Calculated properties

monoclinic Ni₂Pd₆Sb (C2/m, No. 12) by r²SCAN (remark: the magnetic order is undecided) -> site magnetic moment (max.) 1.01 μB, magnetization 0.00 T, abs(P(E_F)) 0.00 %, FM stabilisation energy against the most favourable competing order -3.6 meV per magnetic atom
Ti2V2SiC3 (P63/mmc) by r²SCAN -> site magnetic moment (max.) 0.24 μB, magnetization 0.00 T, abs(P(E_F)) 0.00 %, FM stabilisation energy against the most favourable competing order -4 meV per magnetic atom
orthorhombic La₄Ni₃O₉ (Cmc2₁, No. 36) by r²SCAN+U -> site magnetic moment (max.) 1.61 μB, magnetization 0.00 T, FM stabilisation energy against the most favourable competing order -82 meV per magnetic atom
trigonal ZrCrAs₂ (P-3m1, No. 164) by r²SCAN -> site magnetic moment (max.) 3.00 μB, magnetization 0.00 T, abs(P(E_F)) 0.00 %, FM stabilisation energy against the most favourable competing order -18 meV per magnetic atom
monoclinic TiMn₃ (Cm, No. 8) by r²SCAN -> site magnetic moment (max.) 3.74 μB, magnetization 0.00 T, abs(P(E_F)) 0.00 %
triclinic AgV₂O₆ (P-1, No. 2) by r²SCANh -> site magnetic moment (max.) 0.47 μB, magnetization 0.00 T, FM stabilisation energy against the most favourable competing order -26 meV per magnetic atom
tetragonal CdMn₃In₈O₁₆ (P-4m2, No. 115) by r²SCAN+U (remark: the magnetic order is undecided) -> site magnetic moment (max.) 4.16 μB, magnetization 0.16 T, FM stabilisation energy against the most favourable competing order -7 meV per magnetic atom
monoclinic Zr₂CuZn₂Al (C2/m, No. 12) by r²SCAN -> site magnetic moment (max.) 0.65 μB, magnetization 0.25 T, abs(P(E_F)) 3 %, FM stabilisation energy against the most favourable competing order 33 meV per magnetic atom
tetragonal SrCaCuO₂I₂ (P4nc, No. 104) by r²SCAN+U+rVV10 -> site magnetic moment (max.) 0.58 μB, magnetization 0.00 T, FM stabilisation energy against the most favourable competing order -165 meV per magnetic atom
orthorhombic VWCr₂ (Cmme, No. 67) by r²SCAN -> site magnetic moment (max.) 2.69 μB, magnetization 0.00 T, abs(P(E_F)) 0.00 %
quadruple perovskite CaCu₃Fe₄O₁₂ (Im-3, No. 204) by r²SCAN+U -> site magnetic moment (max.) 3.82 μB, magnetization 0.00 T, abs(P(E_F)) 0.00 %, FM stabilisation energy against the most favourable competing order -31 meV per magnetic atom
CsLiCo2Si4O10F2 (C2/m) by r²SCAN+U+rVV10 (remark: the magnetic order is undecided) -> site magnetic moment (max.) 2.63 μB, magnetization 0.28 T, FM stabilisation energy against the most favourable competing order 0.0 meV per magnetic atom
rhombohedral La₄GdO₇ (R-3m, No. 166) by r²SCAN (remark: the magnetic order is undecided) -> site magnetic moment (max.) 7.12 μB, magnetization 0.47 T, FM stabilisation energy against the most favourable competing order 0.0 meV per magnetic atom
hexagonal Hf₃Fe₂CuSn₃ (P-62m, No. 189) by r²SCAN -> site magnetic moment (max.) 2.32 μB, magnetization 0.00 T, abs(P(E_F)) 0.00 %, FM stabilisation energy against the most favourable competing order -199 meV per magnetic atom
Ti2V4CoGa3 (R3m) by r²SCAN -> site magnetic moment (max.) 1.65 μB, magnetization 0.29 T, abs(P(E_F)) 36 %
Ca5Sb3 (P63/mcm) by r²SCAN+rVV10 (remark: the magnetic order is undecided) -> site magnetic moment (max.) 0.07 μB, magnetization 0.05 T, abs(P(E_F)) 22 %
cubic RbNi₂F₆ (Fd-3m, No. 227) by r²SCAN -> site magnetic moment (max.) 1.35 μB, magnetization 0.28 T, abs(P(E_F)) 100 %, FM stabilisation energy against the most favourable competing order 39 meV per magnetic atom
K2NaMnH6 (P-3m1) by r²SCAN (remark: the magnetic order is undecided) -> site magnetic moment (max.) 1.57 μB, magnetization 0.00 T, FM stabilisation energy against the most favourable competing order -1 meV per magnetic atom
YFeScCrN4 (C2/m) by r²SCAN -> site magnetic moment (max.) 3.28 μB, magnetization 0.00 T, FM stabilisation energy against the most favourable competing order -197 meV per magnetic atom
tetragonal ScNbSi (P4/nmm, No. 129) by r²SCAN (remark: the magnetic order is undecided) -> site magnetic moment (max.) 0.25 μB, magnetization 0.12 T, abs(P(E_F)) 16 %, FM stabilisation energy against the most favourable competing order 3 meV per magnetic atom
rhombohedral La₃O₄ (R-3m, No. 166) by r²SCAN (remark: the magnetic order is undecided) -> site magnetic moment (max.) 0.06 μB, magnetization 0.08 T
tetragonal Pm₂YSi₂ (P4/mbm, No. 127) by r²SCAN (remark: 4f moments left out; the magnetic order is undecided) -> site magnetic moment (max.) 0.11 μB, magnetization 0.06 T, abs(P(E_F)) 9 %, FM stabilisation energy against the most favourable competing order 3 meV per magnetic atom
monoclinic VOF (vanadium(III) oxyfluoride) (P2/m, No. 10) by r²SCAN+U -> site magnetic moment (max.) 1.54 μB, magnetization 0.00 T, FM stabilisation energy against the most favourable competing order -47 meV per magnetic atom
rhombohedral Pr₂Co₁₅Al₂ (R-3m, No. 166) by r²SCAN (remark: 4f moments left out) -> site magnetic moment (max.) 1.84 μB, magnetization 1.09 T, abs(P(E_F)) 47 %, FM stabilisation energy against the most favourable competing order 116 meV per magnetic atom